## Y4AgTe (No. 62)
r2SCAN+rVV10 results
remark: the magnetic order is undecided
magnetic moment: 0.00 μB per formula unit

## Ba2CuZnFe2F14 (C2/c)
r2SCAN+U results
magnetic moment: 9.0 μB per formula unit

## CsRbAu2Cl6 (No. 119)
r2SCAN+rVV10 results
magnetic moment: 0.00 μB per formula unit

## LaV2Al20 (Fd-3m)
rev-vdW-DF2 results
magnetic moment: 0.00 μB per formula unit

## Ca2Y3Ge3 (P63/mcm)
DFT-PBEsol results
remark: the magnetic order is undecided
magnetic moment: 0.65 μB per formula unit

## BaYAuTe3 (No. 63)
r2SCAN+rVV10 results
magnetic moment: 0.00 μB per formula unit

## Rb2CoPt2S4 (No. 12)
r2SCAN+rVV10 results
magnetic moment: 0.00 μB per formula unit

## Ba2RuFeO6 (No. 225)
rev-vdW-DF2+U+SOC results
remark: other calculations of this phase find no net moment
magnetic moment: 7.22 μB per formula unit